Within r2SCAN, half-Heusler ZnLiN is found to have a net magnetic moment per f.u. of 0.00 μ_B.
Within rMS-RPBEl, Ti2ZrMoO8 (space group P422, No. 89) (remark: another spin order may be lower) is found to have a total spin moment per formula unit of 2.00 μB.
Pd8Si (space group Pmmn, No. 59) was studied in r2SCAN, where its magnetic moment equals 0.00 μB/formula unit.
Within HSE06, AgK6O2Cl (space group P4/mmm, No. 123) is found to have a net magnetic moment of 0.00 μB/formula unit.